Calculated properties

rock-salt ScN / GGA-PBEsol / volume of the conventional unit cell (Z = 4) 89.34 Å³
WTaZrB6 (space group P63/mmc) / r²SCAN / conventional cell volume 167.6 Å³ / number of formula units Z 2
HgPO2I (space group P21/m) / r²SCAN+D3(BJ) / unit cell volume 205.1 Å³ / number of formula units Z 2
PtCoMo6 (space group Pm-3) / GGA-PBEsol / unit cell volume 117.8 Å³ / number of formula units Z 1
Al4Ni2CoTi (space group Pm) / PET-OMat-S (machine-learned potential) / unit cell volume (Z = 1) 113.7 Å³ / volume per atom 14.21 Å³
Sr2OBr2 (space group Ibam) / r²SCAN / unit cell volume (Z = 4) 550.2 Å³
LaTaO4 (space group P-4m2) / PET-MAD-S 1.6 (machine-learned potential) / unit cell volume 74.62 Å³ / number of atoms in the cell 6 / volume per atom 12.44 Å³
AlGaOs (space group Fdd2) / HSEsol / unit-cell volume 326.6 Å³ / number of atoms in the cell 24 / volume per atom 13.61 Å³
AgYGe2S4 (space group P2/m) / GGA-PBEsol / cell volume V (8 atoms) 159.1 Å³ / volume per atom 19.89 Å³
Cr2Sc4O9 (space group P-3c1) / r²SCAN+U / unit cell volume (Z = 2) 330.9 Å³
ZnGe2F6 (space group C2/c) / r²SCAN / cell volume (36 atoms) 533.2 Å³ / volume per atom 14.81 Å³
Au2NdGe2 (space group I4/mmm) / MACE-MPA-0 (machine-learned potential) / volume of the unit cell 209.1 Å³ / number of atoms in the cell 10
Zn2PdCa2 (space group Immm) / r²SCAN / unit-cell volume (Z = 2) 217.9 Å³
In3P2As (space group Imm2) / GFN1-xTB (tight binding) / volume of the unit cell (12 atoms) 324.2 Å³ / volume per atom 27.02 Å³
MgAg2Sc (space group Fm-3m) / PET-OMAD-S (machine-learned potential) / volume of the unit cell 294.5 Å³ / number of formula units Z 4
Ni7Pt5Mn4 (space group Cmm2) / PET-OMat-S (machine-learned potential) / volume of the unit cell (32 atoms) 413.7 Å³
Ti2PtH2 (space group I4/mmm) / rev-vdW-DF2 / conventional cell volume 103.2 Å³ / number of atoms in the cell 10 / volume per atom 10.32 Å³
Ti4Cu3YO12 (space group Im-3) / r²SCAN / unit-cell volume (40 atoms) 406.0 Å³
K15N16O16ClF32 (space group P1) / r²SCANh / cell volume (80 atoms) 1266 Å³
Al2Au3Ca (space group P6/mmm) / optB86b-vdW / cell volume 117.0 Å³ / number of atoms in the cell 6
Ni5Ru4 (space group I4/mmm) / MACE-MPA-0 (machine-learned potential) / unit cell volume (18 atoms) 223.5 Å³ / volume per atom 12.42 Å³
HgZnSeTe (space group R3m) / MACE-MPA-0 (machine-learned potential) / cell volume V (hexagonal axes) 363.0 Å³ / number of formula units Z 3 / volume per atom 30.25 Å³
BaMo2TcO9 (space group P-3m1) / r²SCAN+U / unit-cell volume (Z = 1) 173.7 Å³
PbAl2BaSi (space group P3m1) / MACE-MPA-0 (machine-learned potential) / unit cell volume (Z = 1) 138.3 Å³